{"formula": "hafnium copper oxide Hf4Cu2O", "sg": "#227", "xc": "r²SCAN", "Hf–O nearest-neighbor distance [Å]": 2.26, "Hf–Cu nearest-neighbor distance [Å]": 2.64}
{"formula": "Mg14GaAl", "sg": "Amm2", "xc": "r²SCAN", "Mg–Ga nearest-neighbor distance [Å]": 3.01, "Mg–Al nearest-neighbor distance [Å]": 3.02, "minimum Mg–Mg interatomic distance [Å]": 3.05}
{"formula": "rubidium strontium cerium oxide Rb3Sr2CeO6", "sg": "#12", "xc": "r²SCAN", "Ce–O nearest-neighbor distance [Å]": 2.26, "Sr–O nearest-neighbor distance [Å]": 2.54, "Rb–O nearest-neighbor distance [Å]": 2.87}
{"formula": "Li4CrNbW2O12", "sg": "P1", "xc": "r2SCAN+U", "W–O nearest-neighbor distance [Å]": 1.81, "Nb–O nearest-neighbor distance [Å]": 1.85, "Li–O nearest-neighbor distance [Å]": 1.94, "Cr–O nearest-neighbor distance [Å]": 1.97}